r2SCAN gives LaGaAl (space group Pnma, no. 62) a lanthanum 5d density of states at the Fermi energy per eV per lanthanum atom of 0.94, a lanthanum 4f density of states at the Fermi energy per eV per lanthanum atom of 0.073, a gallium 4s density of states at the Fermi energy per eV per gallium atom of 0.030, a gallium 4p density of states at the Fermi energy per eV per gallium atom of 0.23 and an aluminum 3p density of states at the Fermi energy per eV per aluminum atom of 0.23.
r2SCAN predicts that Cu2AgIn (space group Fm-3m, no. 225) has a copper 3d density of states at the Fermi energy per eV per copper atom of 0.080, a silver 4d density of states at the Fermi energy per eV per silver atom of 0.057, an indium 5s density of states at the Fermi energy per eV per indium atom of 0.085 and an indium 5p density of states at the Fermi energy per eV per indium atom of 0.45.
r2SCAN gives Cu2Ag7 (space group C2/m, no. 12) a copper 3d density of states at the Fermi energy per eV per copper atom of 0.087 and a silver 4d density of states at the Fermi energy per eV per silver atom of 0.039.
r2SCAN predicts that Cu3(P2O7)2 (space group P21/c, no. 14) has a copper 3d density of states at the Fermi energy per eV per copper atom of 0.39, a phosphorus 3p density of states at the Fermi energy per eV per phosphorus atom of 0.009 and an oxygen 2p density of states at the Fermi energy per eV per oxygen atom of 0.081.